{"compound": "ordered CsK0.5Rb0.5PtC2", "space_group": "Cm", "system": "-3% biaxial strain in the (010) plane, other dimensions held", "method": "r2SCAN meta-GGA", "minimum optical phonon frequency ω_min at the Γ point (imaginary modes negative) [cm^-1]": -25.09}
{"compound": "PrRh4Ga", "space_group": "P6/mmm", "method": "DFT (PBEsol)", "volume [Å^3/atom]": 16.9}
{"compound": "Mg2CoPt9", "space_group": "P4/mmm", "method": "r2SCAN meta-GGA", "electric field gradient Vzz at Mg [×10²¹ V/m²]": 0.04, "electric field gradient Vzz at Co [×10²¹ V/m²]": -2.74, "(Vxx − Vyy)/Vzz at the Co site": 0.00, "magnitude of the Co quadrupole coupling constant [MHz]": 27.8, "maximum cobalt nuclear quadrupole resonance (NQR) frequency [MHz]": 5.95}
{"compound": "BaMgCu2", "space_group": "R-3m", "system": "(11-20) surface, 6.8 Å film", "method": "HSE12s", "computed bandgap [eV]": 0.00}
{"compound": "ordered Ga1.75Al0.25O3", "space_group": "P-1", "system": "v_O defect, site 2i at 0.45 0.22 0.44", "method": "HSE06 hybrid DFT", "remark": "further charges may be stable", "(+2/0) thermodynamic transition level above the valence band edge [eV]": 2.93, "(+2/0) thermodynamic transition level below the conduction band edge [eV]": 1.44}
{"compound": "RbTlCdSe2", "space_group": "C2/m", "method": "r2SCAN+rVV10", "distance to the convex hull [meV atom⁻¹]": 29, "E_coh [eV atom⁻¹]": 2.83, "crystal density [g/cm^3]": 5.73, "energy of formation including the spin-orbit interaction [eV atom⁻¹]": -0.831}
{"compound": "HfPdZn2", "space_group": "F-43m", "method": "r2SCAN meta-GGA", "density of states at the Fermi energy [per eV per atom]": 0.37}
{"compound": "kieserite (MgSO4·H2O)", "system": "F_O defect, site 4e at 0 0.88 0.25, in the growth that favours it most", "method": "r2SCAN with HSE06 band edges", "E_f(q = +1, EF = E_VBM) [eV]": -1.96, "E_f(q = -1, EF = E_VBM) [eV]": 5.80}